First-principles data

r²SCAN predicts that the lanthanum gold gallium germanide La2Au3Ga4Ge in P-4m2 has an E_above_hull of 12 meV/atom, an E_coh of 4.06 eV per atom, a DOS at the Fermi level of 0.36 per eV per atom, a γ_bare of 8.6 mJ/(mol K²), a calculated density of 9.75 g cm⁻³ and a formation energy with SOC of -0.742 eV per atom. r²SCAN gives La2Ir3In5 intermetallic in Cmc21 an E_above_hull of 29 meV/atom, an E_coh of 4.72 eV per atom, a DOS at the Fermi level of 0.52 per eV per atom, a γ_bare of 12.2 mJ/(mol K²), a calculated density of 10.61 g cm⁻³ and a formation energy with SOC of -0.590 eV per atom. r²SCAN gives VCr3Pd12 intermetallic in P4/mmm an E_above_hull of 0.0 meV/atom, an E_coh of 4.22 eV per atom, a DOS at the Fermi level of 1.13 per eV per atom, a γ_bare of 42.7 mJ/(mol K²) and a calculated density of 10.46 g cm⁻³. r²SCAN gives La2Pd3Al2 intermetallic in Cmcm an E_above_hull of 3 meV/atom, an E_coh of 4.79 eV per atom, a DOS at the Fermi level of 0.52 per eV per atom, a γ_bare of 8.54 mJ/(mol K²) and a calculated density of 7.22 g cm⁻³. r²SCAN gives VCoNiAl in F-43m an E_above_hull of 33 meV/atom, an E_coh of 4.82 eV per atom, a DOS at the Fermi level of 0.81 per eV per atom, a γ_bare of 7.64 mJ/(mol K²) and a calculated density of 6.78 g cm⁻³. r²SCAN predicts that Ca2Pt4GaSn3 intermetallic in P-4m2 has an E_above_hull of 60 meV/atom, an E_coh of 4.76 eV per atom, a DOS at the Fermi level of 0.46 per eV per atom, a γ_bare of 10.9 mJ/(mol K²), a calculated density of 9.97 g cm⁻³ and a formation energy with SOC of -0.784 eV per atom. r²SCAN predicts that Pt2CuZn3 intermetallic in P-3m1 has an E_above_hull of 30 meV/atom, an E_coh of 3.73 eV per atom, a DOS at the Fermi level of 0.31 per eV per atom, a γ_bare of 4.32 mJ/(mol K²), a calculated density of 13.13 g cm⁻³ and a formation energy with SOC of -0.423 eV per atom. r2SCAN+rVV10 predicts that Sn5Po6 in C2/m has an E_above_hull of 23 meV/atom, an E_coh of 3.02 eV per atom, a DOS at the Fermi level of 0.60 per eV per atom, a γ_bare of 15.4 mJ/(mol K²), a calculated density of 8.15 g cm⁻³ and a formation energy with SOC of -0.063 eV per atom.